First-principles data

* vacancy-ordered double perovskite Rb2TiCl6 in Fm-3m, at 300 K: r2SCAN+rVV10 third- to second-order force ratio F_3/F_2 in percent at classical thermal displacements 21, Γ_4ph as a percentage of Γ_total for heat-carrying phonons 22, coherence contribution to lattice thermal conductivity in percent 22